First-principles data

Within r2SCAN+rVV10, SrPmAgTe3 in P21/m is found to have an effective hole mass parallel to b of 0.27 m0, a hole effective mass at 20° from the a* axis of 1.5 m0 and a hole eff. mass (20° from c) of 6.3 m0. Within DFT-r2SCAN, a (11-20) slab of NbSr3NaO6 in R-3c (outermost layer 2 Sr, subsurface 2 O, from the bulk band edges) is found to have a conduction band minimum below the vacuum level of 0.0 eV. Ni2SrSb2 in P4/nmm was studied in DFT-r2SCAN, where its Re(ε) at 633 nm equals -2.2 and its imaginary permittivity ε″ at 633 nm equals 8.6. MnCaSr3O6 in R-3c was studied in r2SCAN+U, where its V_zz(Sr) equals -7.45 ×10²¹ V/m², its η of the EFG at Sr equals 0.52, its magnitude of the Sr quadrupole coupling constant equals 55.0 MHz, its highest-frequency Sr NQR line equals 8.96 MHz, its V_zz(Ca) equals -7.14 ×10²¹ V/m² and its η of the EFG at Ca equals 0.00. V4MnCoO12 in P1 was studied in r2SCAN+U, where its net magnetic moment μ equals 0.4 Bohr magnetons per atom. Within rev-vdW-DF2, PdAgBr6 in C2/m is found to have a mean atomic volume of 28 Å³ per atom. GaCoTh in P-62m was studied in DFT-r2SCAN, where its D(E_F) equals 0.66 per eV per atom. Within DFT-r2SCAN, ZnNi3Fe in C2/m is found to have an average QTAIM charge of Fe of 0.41 e, an average QTAIM charge of Ni of -0.20 e and an average QTAIM charge of Zn of 0.20 e. Within r2SCAN shifted to the HSE06 gap, Cs2Mo2O5(HAsO4)2·H2O in P-1 is found to have a n(589 nm) at 7° from the b axis of 1.75, a principal refractive index at 589 nm (axis inclined 41° to c) of 1.82 and an index of refraction at 29° to the a-axis for a wavelength of 589 nm of 1.86. Within r2SCAN+rVV10 shifted to the HSE06 gap, Cs4PuS4 in I-42m is found to have an ordinary refractive index at 589 nm of 2.16 and a refractive index n_c at 589 nm of 2.21. Sn2CuPt4Ba in R-3m was studied in DFT-r2SCAN, where its single-crystal elastic constant C11 equals 167 GPa, its single-crystal elastic constant C12 equals 126 GPa, its single-crystal elastic constant C13 equals 57.7 GPa, its single-crystal elastic constant C33 equals 114 GPa, its single-crystal elastic constant C44 equals 28.6 GPa and its single-crystal elastic constant C14 equals -12.3 GPa. Pm-3m SrTiO3(110) on P-4m2 AlGaAs2(100) [zincblende (110)] was studied in r2SCAN+rVV10, where its interface separation energy equals 1.72 J m-2, its shortest interfacial contact distance equals 1.81 angstrom and its interfacial dipole shift equals -1.64 eV. La2TiPt4Ga3 in P-4m2 was studied in DFT-r2SCAN, where its mass density equals 11.1 g cm⁻³. C4H24Cl2N8NiO8Te4 in P-1 was studied in PBEsol+DMFT, where its largest local d moment surviving at long times in the paramagnet equals 1.386 μB and its highest instantaneous on-site magnetic moment of the d electrons equals 1.591 μB. Within DFT-r2SCAN, Al4GaInN3P3 in Cm (ε = +3% along [100], all other strain components zero) is found to have a lowest zone-centre optic mode frequency (negative when imaginary) of 96.63 cm^-1. cotunnite-type CaH2 in Pnma (at 300 K) was studied in DFT-r2SCAN, where its lattice thermal conductivity κ_L in the a direction equals 13 W m-1 K-1, its lattice contribution to the b-axis thermal conductivity equals 15 W m-1 K-1 and its lattice thermal conductivity along [001] equals 13 W m-1 K-1. Within r2SCAN + spin-orbit coupling, KTlWS4 in P21/m is found to have a valence-band spin-splitting energy of 0.00 meV, a valence-band spin-splitting constant of 0.00 eV Å, a conduction-band spin splitting Δ_c of 0.00 meV and a spin-splitting coefficient α for conduction electrons of 0.00 eV Å. La2Ni3AgGa4 in P-4m2 was studied in DFT-r2SCAN, where its formation enthalpy equals -0.5 eV/atom. Within DFT-r2SCAN, Pt5LaSi3 in Cmcm is found to have a ρλ along the worst axis of 34.2 ×10⁻¹⁶ Ω m². In2Cu in Fddd was studied in DFT-r2SCAN, where its mean Bader atomic volume of copper equals 15.3 Å^3 and its mean Bader atomic volume of indium equals 21.9 Å^3. Within DFT-r2SCAN, Nb2Mo4Al3C3 in C2/c is found to have an electron occupation of the 4d subshell per niobium atom of 4.1, a mean energy of the filled niobium 4d states measured from the Fermi level of -3.34 eV, an electron occupation of the 4d subshell per molybdenum atom of 5.2, a mean energy of the filled molybdenum 4d states measured from the Fermi level of -3.42 eV, an electron occupation of the 3p subshell per aluminum atom of 2.1 and a mean energy of the filled aluminum 3p states measured from the Fermi level of -3.50 eV. ZrPu2Ca3N6 in C2/m was studied in DFT-r2SCAN, where its energy above hull (E_hull) equals 0.0 meV per atom, its cohesion energy equals 5.49 eV/atom and its mass density equals 7.49 g cm⁻³. ZrC2N4 in P4_2/mnm was studied in DFT-r2SCAN, where its mass density equals 2.32 g cm⁻³ and its cohesion energy equals 6.27 eV/atom. Within HSE06 + spin-orbit coupling, Ag2GeTe3 in Cc is found to have a S (undoped, 300 K) of -311 uV/K, a S (undoped, 600 K) of -161 uV/K and a S (undoped, 900 K) of -80 uV/K.